Computed values

rhombohedral FeScF$_{6}$ (R$\bar{3}$) by MACE-MPA-0 (machine-learned potential) → softest optical mode frequency at q = 0 (negative if unstable) 62.69 1/cm
amorphous Ni67Ca16P12W5 by r²SCAN (remark: a learned potential made the glass; this method failed its lab check) → κ$_{total}$(100 K) 1.74 W m⁻¹ K⁻¹, κ$_{total}$(150 K) 2.48 W m⁻¹ K⁻¹, κ$_{total}$(200 K) 3.19 W m⁻¹ K⁻¹, κ$_{total}$(250 K) 3.88 W m⁻¹ K⁻¹, κ$_{total}$(400 K) 5.93 W m⁻¹ K⁻¹, κ$_{total}$(500 K) 7.28 W m⁻¹ K⁻¹
K3NaPu2Se6 (C2/m) by HSE → calculated E$_{g}$ (direct) 1.42 eV
Nb3Fe8Cu (R3m) by r2SCAN + SOC → orbital moment of Cu for c-axis magnetisation -0.003 Bohr magnetons, m$_{orb}$(Cu) for M ∥ a 0.001 Bohr magnetons
(010)-oriented orthorhombic Ba$_{2}$BiInS$_{5}$ surface (Cmc2$_{1}$) by r2SCAN+rVV10 → surface energy σ 0.61 J/m2
Ba3P4 (Fdd2) by HSE → calculated band gap 1.11 eV
monoclinic Tl$_{2}$(SH)Br (P2$_{1}$/m) by r2SCAN+rVV10 shifted to the HSE06 gap → zero-frequency electronic refractive index 2.48, electronic dielectric constant 6.16, 589 nm refractive index 2.73, long-wavelength birefringence 0.170, double refraction for 589 nm light 0.293, lowest photon energy with direct absorption coefficient α$_{dir}$ ≥ 1 μm⁻¹ 2.42 eV
tetragonal FeHfSbO$_{6}$ (P4$_{2}$nm) by r2SCAN+U shifted to the HSE06 gap → lowest photon energy with direct absorption coefficient α$_{dir}$ ≥ 1 μm⁻¹ 3.87 eV, calculated absorption onset energy minus bandgap 0.45 eV, lowest photon energy with direct absorption coefficient α$_{dir}$ ≥ 10 μm⁻¹ 4.29 eV, direct absorption coefficient at 589 nm 0.00 per μm, ideal PCE at 0.5 μm absorber thickness (direct transitions only) 0.2 %
monoclinic Ce$_{5}$SmN$_{6}$ (C2/m) by r²SCAN → density of states at the Fermi level 0.87 per eV per atom
hexagonal LuCuSn (P6$_{3}$mc) by GGA-PBEsol → atomic volume 19.8 Å^3/atom
tetragonal TiNb$_{3}$ (P4/mmm) by r²SCAN → Im ε$_{inter}$ at ħω = 0.5 eV 148, Im ε$_{inter}$ at ħω = 0.75 eV 55, Im ε$_{inter}$ at ħω = 1 eV 31, Im ε$_{inter}$ at ħω = 1.25 eV 22, Im ε$_{inter}$ at ħω = 1.5 eV 17, Im ε$_{inter}$ at ħω = 2 eV 13
m-Nb$_{12}$O$_{29}$ by HSE → E$_{f}$ -2.74 eV/atom
trigonal LaSn$_{2}$ (P$\bar{3}$m1), constrained to the SrSn$_{2}$ lattice by SG4 → softest optical mode frequency at q = 0 (negative if unstable) 89.15 1/cm
YPSe3S (P-1), at 300 K by r2SCAN+rVV10 → phonon thermal conductivity 0.95 W m⁻¹ K⁻¹, κ$_{lat}$ without phonon-isotope scattering 0.96 W m⁻¹ K⁻¹, κ$_{L}$ at 100 nm grain size 0.76 W m⁻¹ K⁻¹, lattice thermal diffusivity (D$_{lat}$) 0.66 mm²/s, isochoric heat capacity per unit volume 1.44 MJ/(m³ K), heat-capacity-weighted relative anharmonic linewidth (% of phonon frequency) 3.7
tetragonal Y$_{2}$TiRh$_{4}$Ge$_{3}$ (P$\bar{4}$m2) by r²SCAN → L* value 76, CIELAB a* (+ red, − green) 1, CIE b* 0.00, C* value in CIELAB color space 1
(011)-oriented orthorhombic strontium azide surface (Fddd), top layer N, then N, N and Sr, from the bulk band edges by HSE → E$_{vac}$ − E$_{VBM}$ 7.19 eV
monoclinic LiBiAs$_{2}$O$_{7}$ (C2) by r2SCAN + SOC → SOC-corrected r2SCAN band gap 3.12 eV
orthorhombic Sr$_{4}$AlTaO$_{8}$ (Cmmm) by r²SCAN → average Bader charge of Sr 1.59 e, average Bader charge of Al 2.59 e, average Bader charge of Ta 2.95 e, average Bader charge of O -1.49 e
UAlGe2 (P4/mmm) by Meep, on r2SCAN → 248 nm extinction ratio as a wire-grid polarizer 31.0 dB, WGP transmittance at 248 nm 48 %
tetragonal La$_{2}$RhPt$_{3}$As$_{4}$ (P$\bar{4}$m2) by r²SCAN → real part of the dielectric function at 633 nm 3.4, imaginary dielectric function ε$_{2}$(633 nm) 18
orthorhombic ordered Hg$_{0.5}$Cd$_{0.5}$S (Pmn2$_{1}$) by r2SCAN + SOC (remark: The undoped crystal's own electrons and holes change the coefficient by 10 μV/K or more up to 10¹⁸ per cm³ at 600 K and up to 10¹⁹ at 900 K, and the second set's often at heavier doping and lower temperature too. Those values, of which some even have their sign reversed, hang on the gap, and on giving electrons and holes the same relaxation time. r2SCAN usually makes a gap too narrow. HSE06 gives these bands a gap of 1.25 eV) → 600 K thermoelectric power (TEP) without doping -440 uV/K, 900 K thermoelectric power (TEP) without doping -289 uV/K
monoclinic C$_{5}$H$_{13}$ClN$_{2}$O$_{2}$S (P2$_{1}$/m) by r2SCAN+rVV10 → energy separation between the two highest valence bands 0.00 eV
monoclinic Ba$_{2}$YCoO$_{5}$ (P2$_{1}$) by r2SCAN+U → number of electrons in occupied 2p states per O atom 5.2, centre of gravity of the occupied O 2p states with respect to the top of the valence band -1.49 eV
monoclinic LaSbS$_{2}$Br$_{2}$ (P2$_{1}$/c), nitrogen substituting for sulfur, 4e position (0.16, 0.67, 0.8), grown under conditions most conducive to this defect by r2SCAN+rVV10 with HSE06 band edges → defect formation energy at mid-gap 2.30 eV
Ca3Ir3Zn (Cmcm), (100) surface, ending in Ca3Ir3Zn over Ca3Ir3Zn by r²SCAN → work function φ 3.46 eV
orthorhombic BaAg$_{10}$Zn$_{2}$ (Fmmm) by r²SCAN → E$_{f}$ -0.09 eV/atom
Ta2NbRu2Cu (P4mm) by GGA-PBEsol → bulk modulus K 232 GPa
Tl3In3VBr8 (R-3m) by r2SCAN+U+rVV10 → effective mass of holes in the a–b plane 1.3 m₀, c-axis hole mass m$_{h}$,c 1.0 m₀
rhombohedral ScSb$_{3}$Te$_{6}$ (R$\bar{3}$m), fluorine substituting for tellurium, 9e position (0.5, 0, 0), grown under conditions most conducive to this defect by r2SCAN+rVV10 with HSE06 band edges → formation energy E$_{f}$ of the defect with charge +1 for a Fermi level at the top of the valence band 1.32 eV, formation energy E$_{f}$ of the defect with charge -1 for a Fermi level at the top of the valence band 2.58 eV
triclinic C$_{12}$H$_{12}$CdI$_{2}$N$_{6}$ (P$\bar{1}$) by r2SCAN+rVV10 → calculated E$_{g}$ (direct) 1.63 eV, calculated energy gap including spin-orbit interaction 1.55 eV
monoclinic ordered InGa$_{0.5}$Al$_{0.5}$O$_{3}$ (Cm), (010) in-plane biaxial strain of -0.5% by r²SCAN (remark: doubtful) → harmonic average of the effective mass of holes over crystal directions 2.029 m₀
Sr3CuNb2O9 (C2/m) by r2SCAN+U+rVV10 → E$_{f}$ -2.96 eV/atom